Simulation summary

Formula  Symmetry  Case  Functional  Remark  Calculated band gap [eV]  measured
tetragonal ordered Mg0.5Zn0.5Sc  P4mm  (110) surface plane, slab thickness = 8.9 Å  DFT (r2SCAN)  -  0.00  -
tetragonal IrCoPtAl  P4mm  (110) surface plane, slab thickness = 3.9 Å  DFT-LDA  -  0.00  -
Na3Tb2DyS6  C2/m  -  hybrid DFT (HSE06)  4f levels left out  3.18  -
Gd2TiO5  Pnma  -  hybrid DFT (HSE06)  -  5.14  -
theta-aluminium oxide  C2/m  -  hybrid DFT (HSE06)  -  6.57  band gap 7.4 eV (θ)
skutterudite iridium triantimonide  -  -  r²SCAN+rVV10  -  0.41  -
AsSeO  I4/mmm  -  DFT (PBEsol)  -  0.00  -
monoclinic Sc4SbTe4  C2/m  -  r²SCAN+D3(BJ)-ATM  -  0.00  -